Computed values

Sr$_{2}$Pd$_{6}$BP in R$\bar{3}$m
functional: r²SCAN
mean Bader basin volume (Sr): 17.7 Å³
mean Bader basin volume (Pd): 19.9 Å³
mean Bader basin volume (B): 7.0 Å³
mean Bader basin volume (P): 17.5 Å³